First-principles data

Calculations on NdFe4Sb12 [Im-3] with r2SCAN meta-GGA (remark: 4f moments left out) yield a total spin moment of 0.00 μB/formula unit.

With r2SCAN meta-GGA, we obtain for Pt5PbSi [P4/mmm] a total spin moment of 0.00 μB/formula unit.

With DFT (PBE), we obtain for zirconia [P42/m] a total spin moment of 0.00 μB/formula unit.

With r2SCAN+rVV10, we obtain for Hg4SiS6 [Cc] a total spin moment of 0.00 μB/formula unit.

Calculations on EuC2 [I4/mmm] with PBEsol+U (remark: other calculations of this phase find no net moment) yield a total spin moment of 6.81 μB/formula unit.

Calculations on Fe12Co3Ni [Pm-3m] with r2SCAN meta-GGA (remark: another spin order may be lower) yield a total spin moment of 38.54 μB/formula unit.

With r2SCAN+rVV10, we obtain for BeHPO4·6H2O [P1] a total spin moment of 0.00 μB/formula unit.

Calculations on Sc6WN8 [R-3m] with r2SCAN meta-GGA yield a total spin moment of 0.00 μB/formula unit.

Calculations on MnPtCoAl [F-43m] with OFR2 yield a total spin moment of 5.0 μB/formula unit.

With r2SCAN meta-GGA, we obtain for Co9AuSn2 [P-3m1] (remark: another spin order may be lower) a total spin moment of 14.64 μB/formula unit.

With r2SCAN meta-GGA, we obtain for Ba3V2O7 [I4/mmm] (remark: other calculations of this phase find no net moment) a total spin moment of 2.00 μB/formula unit.

Calculations on Pt4CoAl5 [P4/mmm] with mBEEF (remark: another spin order may be lower) yield a total spin moment of 0.88 μB/formula unit.